First-principles data

| Compound | Symmetry | System | Method | Remark | Result |
|---|---|---|---|---|---|
| In₅As₃Se₃ | Pmm2 | 600 K | r2SCAN+rVV10 | - | κ_lat (a axis) 1.8 W/m-K; κ_lat (b axis) 0.94 W/m-K; LTC along the c-axis 1.2 W/m-K |
| V₃Si₂O₈ | Pc | 600 K | r2SCAN+U | - | lattice thermal conductivity 7.0 W/m-K; isotopically pure lattice thermal conductivity 7.0 W/m-K; lattice thermal conductivity including grain-boundary scattering (100 nm grains) 5.0 W/m-K; phonon thermal diffusivity 1.9 mm²/s; volumetric specific heat at constant volume 3.63 MJ/(m³ K); heat-capacity-weighted anharmonic phonon linewidth as a percentage of frequency 2.3 |
| copper(II) selenate | Pnma | 300 K | r2SCAN | - | lattice thermal conductivity 2.6 W/m-K; isotopically pure lattice thermal conductivity 2.6 W/m-K; lattice thermal conductivity including grain-boundary scattering (100 nm grains) 2.1 W/m-K; phonon thermal diffusivity 1.0 mm²/s; volumetric specific heat at constant volume 2.47 MJ/(m³ K); heat-capacity-weighted anharmonic phonon linewidth as a percentage of frequency 3.1 |
| As2TeSe6 | C2/m | at 300 K | r2SCAN+rVV10 | metallic, and in good metals electrons carry most of the heat; the lattice part leaves out scattering by electrons, so may be too high | κ_lat (a axis) 1.9 W/m-K; κ_lat (b axis) 3.5 W/m-K; LTC along the c-axis 1.6 W/m-K |
| strontium thiogallate | I422 | 300 K | r2SCAN | - | lattice thermal conductivity 3.6 W/m-K; isotopically pure lattice thermal conductivity 3.6 W/m-K; lattice thermal conductivity including grain-boundary scattering (100 nm grains) 2.7 W/m-K; phonon thermal diffusivity 2.3 mm²/s; volumetric specific heat at constant volume 1.58 MJ/(m³ K); heat-capacity-weighted anharmonic phonon linewidth as a percentage of frequency 2.5 |
| spodiosite-type Ca₂(AsO₄)Cl | - | 600 K | r2SCAN | - | κ_lat (a axis) 1.2 W/m-K; κ_lat (b axis) 1.8 W/m-K; LTC along the c-axis 1.3 W/m-K |
| Mg2Te3O8 | C2/c | at 600 K | r2SCAN | - | κ_lat (a axis) 2.0 W/m-K; κ_lat (b axis) 1.5 W/m-K; LTC along the c-axis 2.1 W/m-K |
| Cu₄CdZnSn₂S₈ | P4̄2m | 300 K | r2SCAN | - | lattice thermal conductivity 6.8 W/m-K; isotopically pure lattice thermal conductivity 6.9 W/m-K; lattice thermal conductivity including grain-boundary scattering (100 nm grains) 2.9 W/m-K; phonon thermal diffusivity 3.7 mm²/s; volumetric specific heat at constant volume 1.85 MJ/(m³ K); heat-capacity-weighted anharmonic phonon linewidth as a percentage of frequency 2.0 |